Calculated properties

Te4Zr3 [P6_3/m, no. 176] / r²SCAN+rVV10 / plasma energy ħω_p 1.64 eV / root mean square (RMS) electron velocity on the Fermi surface 3.35 ×10⁵ m/s / ρ0λ product 68.5 ×10⁻¹⁶ Ω m² / minimum plasma frequency 1.19 eV / plasma frequency along the direction where it is highest 1.82 eV / product of bulk resistivity and mean free path (ρ0λ) along the optimal axis 57.7 ×10⁻¹⁶ Ω m²
Hf3FeGa3Ge2 [P-62m] / DFT-r2SCAN / plasma energy ħω_p 2.71 eV / root mean square (RMS) electron velocity on the Fermi surface 3.08 ×10⁵ m/s / ρ0λ product 24.8 ×10⁻¹⁶ Ω m² / minimum plasma frequency 2.45 eV / plasma frequency along the direction where it is highest 2.82 eV / product of bulk resistivity and mean free path (ρ0λ) along the optimal axis 23.6 ×10⁻¹⁶ Ω m²
AgPtSr2 [P2_1/m, no. 11] / DFT-r2SCAN / plasma energy ħω_p 3.57 eV / root mean square (RMS) electron velocity on the Fermi surface 6.03 ×10⁵ m/s / ρ0λ product 25.1 ×10⁻¹⁶ Ω m² / minimum plasma frequency 2.93 eV / plasma frequency along the direction where it is highest 4.13 eV / product of bulk resistivity and mean free path (ρ0λ) along the optimal axis 19.5 ×10⁻¹⁶ Ω m²
Cu3FeO16P4 [Pm, no. 6] / r²SCAN+U / plasma energy ħω_p 1.05 eV / root mean square (RMS) electron velocity on the Fermi surface 1.88 ×10⁵ m/s / ρ0λ product 101 ×10⁻¹⁶ Ω m² / minimum plasma frequency 0.07 eV / plasma frequency along the direction where it is highest 1.80 eV / product of bulk resistivity and mean free path (ρ0λ) along the optimal axis 34.3 ×10⁻¹⁶ Ω m²
Bi2La6Ni [P-62m, no. 189] / r²SCAN+rVV10 / plasma energy ħω_p 1.57 eV / root mean square (RMS) electron velocity on the Fermi surface 2.07 ×10⁵ m/s / ρ0λ product 44.9 ×10⁻¹⁶ Ω m² / minimum plasma frequency 1.39 eV / plasma frequency along the direction where it is highest 1.88 eV / product of bulk resistivity and mean free path (ρ0λ) along the optimal axis 33.8 ×10⁻¹⁶ Ω m²
As2Hf3P2Zr [P3m1, no. 156] / DFT-r2SCAN / plasma energy ħω_p 3.06 eV / root mean square (RMS) electron velocity on the Fermi surface 5.32 ×10⁵ m/s / ρ0λ product 30.5 ×10⁻¹⁶ Ω m² / minimum plasma frequency 2.36 eV / plasma frequency along the direction where it is highest 3.35 eV / product of bulk resistivity and mean free path (ρ0λ) along the optimal axis 26.1 ×10⁻¹⁶ Ω m²
As3La8SbTe4 [R-3m, no. 166] / r²SCAN+rVV10 / plasma energy ħω_p 3.08 eV / root mean square (RMS) electron velocity on the Fermi surface 5.31 ×10⁵ m/s / ρ0λ product 29.2 ×10⁻¹⁶ Ω m² / minimum plasma frequency 2.77 eV / plasma frequency along the direction where it is highest 3.23 eV / product of bulk resistivity and mean free path (ρ0λ) along the optimal axis 26.9 ×10⁻¹⁶ Ω m²
InNSc2Zr [P4/mmm, no. 123] / DFT-r2SCAN / plasma energy ħω_p 3.59 eV / root mean square (RMS) electron velocity on the Fermi surface 4.24 ×10⁵ m/s / ρ0λ product 16.4 ×10⁻¹⁶ Ω m² / minimum plasma frequency 3.42 eV / plasma frequency along the direction where it is highest 3.90 eV / product of bulk resistivity and mean free path (ρ0λ) along the optimal axis 14.9 ×10⁻¹⁶ Ω m²
VFe3Si2 [P-3m1] / DFT-r2SCAN / plasma energy ħω_p 1.24 eV / root mean square (RMS) electron velocity on the Fermi surface 1.53 ×10⁵ m/s / ρ0λ product 56.3 ×10⁻¹⁶ Ω m² / minimum plasma frequency 1.21 eV / plasma frequency along the direction where it is highest 1.25 eV / product of bulk resistivity and mean free path (ρ0λ) along the optimal axis 53.4 ×10⁻¹⁶ Ω m²
Au3BiIn [P2_1/m, no. 11] / DFT-r2SCAN / plasma energy ħω_p 5.40 eV / root mean square (RMS) electron velocity on the Fermi surface 8.21 ×10⁵ m/s / ρ0λ product 14.6 ×10⁻¹⁶ Ω m² / minimum plasma frequency 5.18 eV / plasma frequency along the direction where it is highest 5.52 eV / product of bulk resistivity and mean free path (ρ0λ) along the optimal axis 13.9 ×10⁻¹⁶ Ω m²
GeLa2S5 [Pbam, no. 55] / DFT-r2SCAN / plasma energy ħω_p 0.58 eV / root mean square (RMS) electron velocity on the Fermi surface 2.59 ×10⁵ m/s / ρ0λ product 410 ×10⁻¹⁶ Ω m² / minimum plasma frequency 0.42 eV / plasma frequency along the direction where it is highest 0.72 eV / product of bulk resistivity and mean free path (ρ0λ) along the optimal axis 257 ×10⁻¹⁶ Ω m²
Cu2SeS3 [Pm] / DFT-r2SCAN / plasma energy ħω_p 4.76 eV / root mean square (RMS) electron velocity on the Fermi surface 5.88 ×10⁵ m/s / ρ0λ product 13.1 ×10⁻¹⁶ Ω m² / minimum plasma frequency 4.14 eV / plasma frequency along the direction where it is highest 5.33 eV / product of bulk resistivity and mean free path (ρ0λ) along the optimal axis 10.7 ×10⁻¹⁶ Ω m²
Ti2Ni9Pt [P4/mmm] / DFT-r2SCAN / plasma energy ħω_p 3.38 eV / root mean square (RMS) electron velocity on the Fermi surface 2.47 ×10⁵ m/s / ρ0λ product 13.4 ×10⁻¹⁶ Ω m² / minimum plasma frequency 1.81 eV / plasma frequency along the direction where it is highest 3.94 eV / product of bulk resistivity and mean free path (ρ0λ) along the optimal axis 10.1 ×10⁻¹⁶ Ω m²
Au2BiSr [Fm-3m, no. 225] / r²SCAN+rVV10 / plasma energy ħω_p 6.20 eV / root mean square (RMS) electron velocity on the Fermi surface 8.49 ×10⁵ m/s / ρ0λ product 11.8 ×10⁻¹⁶ Ω m²
CoNiRh4 [C2/m, no. 12] / DFT-r2SCAN / plasma energy ħω_p 3.23 eV / root mean square (RMS) electron velocity on the Fermi surface 2.00 ×10⁵ m/s / ρ0λ product 10.8 ×10⁻¹⁶ Ω m² / minimum plasma frequency 2.19 eV / plasma frequency along the direction where it is highest 4.19 eV / product of bulk resistivity and mean free path (ρ0λ) along the optimal axis 6.95 ×10⁻¹⁶ Ω m²
Mo2Ti3V4 [C2/m, no. 12] / DFT-r2SCAN / plasma energy ħω_p 3.16 eV / root mean square (RMS) electron velocity on the Fermi surface 2.31 ×10⁵ m/s / ρ0λ product 12.4 ×10⁻¹⁶ Ω m² / minimum plasma frequency 2.40 eV / plasma frequency along the direction where it is highest 4.27 eV / product of bulk resistivity and mean free path (ρ0λ) along the optimal axis 6.94 ×10⁻¹⁶ Ω m²
Nb3S6Zr [P6_322, no. 182] / DFT-r2SCAN / plasma energy ħω_p 0.46 eV / root mean square (RMS) electron velocity on the Fermi surface 1.51 ×10⁵ m/s / ρ0λ product 365 ×10⁻¹⁶ Ω m² / minimum plasma frequency 0.40 eV / plasma frequency along the direction where it is highest 0.56 eV / product of bulk resistivity and mean free path (ρ0λ) along the optimal axis 261 ×10⁻¹⁶ Ω m²
CuSe3Y4 [I4/mmm, no. 139] / DFT-r2SCAN / plasma energy ħω_p 2.77 eV / root mean square (RMS) electron velocity on the Fermi surface 3.24 ×10⁵ m/s / ρ0λ product 22.0 ×10⁻¹⁶ Ω m² / minimum plasma frequency 2.39 eV / plasma frequency along the direction where it is highest 2.95 eV / product of bulk resistivity and mean free path (ρ0λ) along the optimal axis 19.3 ×10⁻¹⁶ Ω m²
BaCaSn3 [P4_2/mmc, no. 131] / DFT-r2SCAN / plasma energy ħω_p 3.17 eV / root mean square (RMS) electron velocity on the Fermi surface 6.11 ×10⁵ m/s / ρ0λ product 32.1 ×10⁻¹⁶ Ω m² / minimum plasma frequency 2.84 eV / plasma frequency along the direction where it is highest 3.74 eV / product of bulk resistivity and mean free path (ρ0λ) along the optimal axis 24.8 ×10⁻¹⁶ Ω m²
Mg5Rh6Si [Cmmm, no. 65] / DFT-r2SCAN / plasma energy ħω_p 5.43 eV / root mean square (RMS) electron velocity on the Fermi surface 6.79 ×10⁵ m/s / ρ0λ product 11.7 ×10⁻¹⁶ Ω m² / minimum plasma frequency 5.19 eV / plasma frequency along the direction where it is highest 5.83 eV / product of bulk resistivity and mean free path (ρ0λ) along the optimal axis 10.3 ×10⁻¹⁶ Ω m²
InNiTiZn [F-43m, no. 216] / DFT-r2SCAN / plasma energy ħω_p 4.27 eV / root mean square (RMS) electron velocity on the Fermi surface 4.73 ×10⁵ m/s / ρ0λ product 12.9 ×10⁻¹⁶ Ω m²
InLaSr [P6_3/mmc, no. 194] / DFT-r2SCAN / plasma energy ħω_p 0.89 eV / root mean square (RMS) electron velocity on the Fermi surface 3.45 ×10⁵ m/s / ρ0λ product 230 ×10⁻¹⁶ Ω m² / minimum plasma frequency 0.87 eV / plasma frequency along the direction where it is highest 0.93 eV / product of bulk resistivity and mean free path (ρ0λ) along the optimal axis 193 ×10⁻¹⁶ Ω m²
YZrPd2 [P4/mmm] / DFT-r2SCAN / plasma energy ħω_p 5.02 eV / root mean square (RMS) electron velocity on the Fermi surface 4.60 ×10⁵ m/s / ρ0λ product 9.67 ×10⁻¹⁶ Ω m² / minimum plasma frequency 4.25 eV / plasma frequency along the direction where it is highest 5.36 eV / product of bulk resistivity and mean free path (ρ0λ) along the optimal axis 8.92 ×10⁻¹⁶ Ω m²
AlIrRuV [F-43m, no. 216] / DFT-r2SCAN / plasma energy ħω_p 2.33 eV / root mean square (RMS) electron velocity on the Fermi surface 2.11 ×10⁵ m/s / ρ0λ product 19.6 ×10⁻¹⁶ Ω m² / degree of transport spin polarisation 100 %